[r2SCAN] BaAuSb (P63/mmc): unit cell volume (Z = 2) = 187.9 Å³
[r2SCAN] LuPt2Be (Cmcm): conventional cell volume = 262.2 Å³, number of atoms in the cell = 16
[LDA] hexagonal MoP: cell volume (2 atoms) = 27.96 Å³
[HSE06+D3(BJ)] Bi₃F₄O₄Sb (#8): unit-cell volume (24 atoms) = 345.9 Å³
[PBEsol] HfSi₂Zr (#11): cell volume = 135.8 Å³, number of atoms in the cell = 8
[PBEsol] Cs₂MgSnTe₄ (#121): volume of the conventional unit cell = 603.8 Å³, number of atoms in the cell = 16
[r2SCAN] IrNiPdRuYZn (#8): cell volume (156 atoms) = 2396 Å³
[PW91] L12 FePt₃ (#221) (remark: not the ground state): unit-cell volume = 59.95 Å³, number of formula units Z = 1, volume per atom = 14.99 Å³
[r2SCAN] AsMgPSi (#24): unit-cell volume (16 atoms) = 352.3 Å³
[PBE+U] CEuPt₄ (#62): cell volume (Z = 4) = 404.6 Å³
[r2SCAN] rock-salt ScN (Fm-3m): unit cell volume (Z = 4) = 91.00 Å³
[Tersoff (force field)] orthorhombic tridymite (SiO2) (C2221): cell volume (24 atoms) = 377.0 Å³
[r2SCAN+rVV10] MgP₄Si₂Zn (#5): unit cell volume = 632.0 Å³, number of formula units Z = 4
[PBEsol] HfOTe (#156): volume of the unit cell = 58.22 Å³, number of formula units Z = 1, volume per atom = 19.41 Å³
[PBEsol] SrAgAuAl3 (P63/mmc): unit cell volume (12 atoms) = 235.5 Å³
[r2SCAN] CdNiO₇Ti₂ (#63): unit cell volume (44 atoms) = 434.7 Å³